Computed values

ZrTiCl4F2 (I4/mmm, No. 139) by SOGGA (remark: doubtful: it includes the strain energy of another functional's geometry) → E_mix (ref. ZrTiF6 and ZrTiCl6, both Fm-3m) -4.483 meV atom⁻¹